First-principles data

Mg4NiO5 (space group C2/m, no. 12) was studied in r²SCAN+U, where its vibrational entropy at 50 K equals 2 J/(mol K), its vibrational entropy at 100 K equals 17 J/(mol K), its vibrational entropy at 200 K equals 78 J/(mol K), its vibrational entropy at 298 K equals 144 J/(mol K), its vibrational entropy at 600 K equals 292 J/(mol K) and its vibrational entropy at 1000 K equals 414 J/(mol K).

Sc2MoB6 (space group P6/mmm, no. 191) was studied in GGA-PBEsol, where its min. optical phonon freq. at Γ (imag. as negative) equals 265.1 cm^-1, its average linear thermal expansion coefficient at 300 K equals 5.288 ppm/°C, its Gruneisen gamma at 300 K equals 1.373, its constant-pressure heat capacity at 300 K equals 139.05 J/(mol K) and its S_298.15 equals 95.94 J/(mol K).

Within r²SCAN+rVV10, BaCaRh2Si2 (space group P4mm, no. 99) is found to have an energy above the hull (EAH) of 23 meV per atom, a cohesive energy of 5.13 eV atom⁻¹, a DOS(EF) of 0.45 per eV per atom, a bare Sommerfeld coefficient of 6.36 mJ/(mol K²) and a D_calc of 5.14 g/cm3.

B2 GdAg was studied in r²SCAN, where its energy above the hull (EAH) equals 0.0 meV per atom, its cohesive energy equals 3.71 eV atom⁻¹, its DOS(EF) equals 0.57 per eV per atom, its bare Sommerfeld coefficient equals 2.70 mJ/(mol K²) and its D_calc equals 8.99 g/cm3.

Within r²SCAN, Y5Co2Sn (space group I4/mcm, no. 140) is found to have an energy above the hull (EAH) of 41 meV per atom, a cohesive energy of 4.48 eV atom⁻¹, a DOS(EF) of 0.46 per eV per atom, a bare Sommerfeld coefficient of 8.72 mJ/(mol K²), a D_calc of 5.59 g/cm3 and a formation energy per atom including spin-orbit coupling of -0.314 eV atom⁻¹.

Within r²SCAN+rVV10, Au3SnBi2 (space group Cmcm) is found to have an energy above the hull (EAH) of 0.0 meV per atom, a cohesive energy of 3.38 eV atom⁻¹, a DOS(EF) of 0.39 per eV per atom, a bare Sommerfeld coefficient of 5.52 mJ/(mol K²), a D_calc of 12.81 g/cm3 and a formation energy per atom including spin-orbit coupling of -0.027 eV atom⁻¹.

BaAgZnAs2 (space group I-4m2, no. 119) was studied in r²SCAN, where its energy above the hull (EAH) equals 90 meV per atom, its cohesive energy equals 3.05 eV atom⁻¹, its DOS(EF) equals 0.39 per eV per atom, its bare Sommerfeld coefficient equals 4.65 mJ/(mol K²) and its D_calc equals 6.54 g/cm3.

Within r²SCAN, Y2Ni3ZnGa4 (space group P-4m2, no. 115) is found to have an energy above the hull (EAH) of 36 meV per atom, a cohesive energy of 4.08 eV atom⁻¹, a DOS(EF) of 0.58 per eV per atom, a bare Sommerfeld coefficient of 13.7 mJ/(mol K²) and a D_calc of 7.05 g/cm3.

Within r²SCAN, Nb3SnH2 (space group Ama2, no. 40) is found to have an energy above the hull (EAH) of 10 meV per atom, a cohesive energy of 4.82 eV atom⁻¹, a DOS(EF) of 0.32 per eV per atom, a bare Sommerfeld coefficient of 4.50 mJ/(mol K²), a D_calc of 8.31 g/cm3 and a formation energy per atom including spin-orbit coupling of -0.282 eV atom⁻¹.

Within r²SCAN+U+rVV10, Co3MnO8 (space group R-3m, no. 166) is found to have a vibrational entropy at 50 K of 7 J/(mol K), a vibrational entropy at 100 K of 28 J/(mol K), a vibrational entropy at 200 K of 89 J/(mol K), a vibrational entropy at 298 K of 157 J/(mol K), a vibrational entropy at 600 K of 326 J/(mol K) and a vibrational entropy at 1000 K of 469 J/(mol K).

SrLa2Pd4Ge4 (space group Immm, no. 71) was studied in r²SCAN, where its energy above the hull (EAH) equals 15 meV per atom, its cohesive energy equals 4.67 eV atom⁻¹, its DOS(EF) equals 0.63 per eV per atom, its bare Sommerfeld coefficient equals 16.5 mJ/(mol K²) and its D_calc equals 7.57 g/cm3.

Within r²SCAN, Au7In3 is found to have a volume change on formation from the elements of -4.80 %, a ΔfH of -164 kJ/mol, a ΔE vs. competing phases of -3.4 kJ/mol, a Young's modulus (Y) of 64.8 GPa, a bulk modulus B of 113 GPa and a modulus of rigidity of 23 GPa.